Computed values

| Crystal | Symmetry | Theory | Result |
|---|---|---|---|
| rhombohedral PtTe | R-3m | r2SCAN+D4 | volume of the conventional unit cell (hexagonal axes) 276.4 Å³; number of atoms in the cell 12; volume per atom 23.03 Å³ |
| tetragonal ordered CuGa0.5Al0.5S2 | I-4 | r2SCAN meta-GGA | volume of the conventional unit cell (16 atoms) 295.2 Å³; volume per atom 18.45 Å³ |
| Al2PSb | Pmc21 | WC | volume of the conventional unit cell 195.3 Å³; number of formula units Z 2 |
| orthorhombic Cd4P2I3 | Pbca | MS2 | volume of the conventional unit cell (72 atoms) 2090 Å³ |
| Mg2Zr3In3 | C222 | r2SCAN meta-GGA | volume of the conventional unit cell (Z = 2) 359.2 Å³ |
| Nb3Al | Cmcm | r2SCAN meta-GGA | volume of the conventional unit cell (16 atoms) 279.0 Å³ |
| monoclinic Mg4CdZnO6 | Pm | mBEEF | volume of the conventional unit cell 184.2 Å³; number of formula units Z 1 |
| monoclinic YNi9Si3 | C2/m | r2SCAN meta-GGA | volume of the conventional unit cell (26 atoms) 306.0 Å³ |
| monoclinic Na2LiVH6 | P2_1/c | r2SCAN meta-GGA | volume of the conventional unit cell (20 atoms) 206.0 Å³ |
| tetragonal UMn4P2 | P4_2/mnm | MACE-MPA-0 (machine-learned potential) | volume of the conventional unit cell (Z = 2) 178.8 Å³ |
| trigonal BiMgSeI3 | P3m1 | r2SCAN+rVV10 | volume of the conventional unit cell (6 atoms) 207.4 Å³; volume per atom 34.57 Å³ |
| tetragonal Sc3TiAl2O9 | P4/mmm | DFT (PBEsol) | volume of the conventional unit cell 150.9 Å³; number of atoms in the cell 15 |
| monoclinic molybdenum(V) fluoride (MoF5) | C2/m | vdW-DF-cx | volume of the conventional unit cell 751.2 Å³; number of atoms in the cell 48; volume per atom 15.65 Å³ |
| Cd2CoMnSi2O10 | P-1 | r2SCAN meta-GGA | volume of the conventional unit cell 170.4 Å³; number of atoms in the cell 16; volume per atom 10.65 Å³ |
| trigonal In5GaP5As | P3m1 | revM06 | volume of the conventional unit cell (Z = 1) 301.2 Å³ |
| monoclinic MgCd2Zn2HgO6 | Cm | SevenNet-l3i5 (machine-learned potential) | volume of the conventional unit cell 354.2 Å³; number of formula units Z 2; volume per atom 14.76 Å³ |
| L12 Pt3Ni | Pm-3m | r2SCAN meta-GGA | volume of the conventional unit cell (4 atoms) 57.17 Å³; volume per atom 14.29 Å³ |
| trigonal rubidium hexafluorohafnate(IV) (Rb2HfF6) | P-3m1 | r2SCAN meta-GGA | volume of the conventional unit cell 154.2 Å³; number of formula units Z 1 |
| Ca4BiTe2Br | Cmme | HSE06 hybrid DFT | volume of the conventional unit cell 1039 Å³; number of formula units Z 4 |
| orthorhombic Ir2RuCuAl8 | Cmmm | SevenNet-0 (machine-learned potential) | volume of the conventional unit cell 408.6 Å³; number of atoms in the cell 24 |
| monoclinic Ta3VO10 | Pm | DFT (PBE) | volume of the conventional unit cell 191.1 Å³; number of atoms in the cell 14 |
| tetragonal NaKPdH2 | I4mm | r2SCAN meta-GGA | volume of the conventional unit cell 181.0 Å³; number of formula units Z 2 |
| tetragonal NdSm3Cu2O8 | P4mm | r2SCAN meta-GGA | volume of the conventional unit cell 185.1 Å³; number of atoms in the cell 14 |
| trigonal ordered Hg0.375Zn0.625S | P3m1 | PET-OMat-S (machine-learned potential) | volume of the conventional unit cell (16 atoms) 361.2 Å³ |